{"compound": "Au(100)/Cu3TaTe4(100) Schottky contact", "method": "r2SCAN+rVV10 with HSE06 band edges", "remark": "this method failed a lab check: a barrier's change between two metals on one substrate", "n-type barrier height [eV]": 0.784, "p-type barrier height [eV]": 0.849}
{"compound": "6H-SiC(000-1) covered by Y5Ge3", "method": "r2SCAN with HSE06 band edges", "remark": "this method failed its lab check", "n-type barrier height [eV]": 1.78, "p-type barrier height [eV]": 1.13}
{"compound": "Pm-3m LaPb3(110) on Cmc21 BaZnF4(010)", "method": "r2SCAN+rVV10 with HSE06 band edges", "remark": "this method failed a lab check: a barrier's change between two metals on one substrate", "n-type barrier height [eV]": 0.323, "p-type barrier height [eV]": 6.84}
{"compound": "AlP(110) covered by ScAs", "method": "r2SCAN with HSE06 band edges", "remark": "this method failed a lab check: a barrier's change between two contacts on one III–V crystal; this method failed a lab check: a barrier's change between two nitrides or other such compounds on Si or Ge", "n-type barrier height [eV]": 0.965, "p-type barrier height [eV]": 1.29}
{"compound": "Si(001) covered by TaSi2, with Ca segregation", "method": "r2SCAN with HSE06 band edges", "remark": "this method failed its lab check", "n-type barrier height [eV]": 0.30, "p-type barrier height [eV]": 0.82}
{"compound": "Hf3Si2 on InP(001)", "method": "r2SCAN with HSE06 band edges", "remark": "this method failed a lab check: a barrier's change between two contacts on one III–V crystal; this method failed a lab check: a barrier's change between two nitrides or other such compounds on Si or Ge", "n-type barrier height [eV]": 0.26, "p-type barrier height [eV]": 1.08}
{"compound": "NbP(101)/InN(10-10) Schottky contact", "method": "r2SCAN+rVV10 with HSE06 band edges", "remark": "this method failed a lab check: a barrier's change between two metals on one substrate", "n-type barrier height [eV]": -0.88, "p-type barrier height [eV]": 1.57}
{"compound": "PrMg(110)/GeSe(001) Schottky contact", "method": "r2SCAN+rVV10 with HSE06 band edges", "remark": "this method failed a lab check: a barrier's change between two metals on one substrate; 4f levels left out", "n-type barrier height [eV]": 0.84, "p-type barrier height [eV]": 0.49}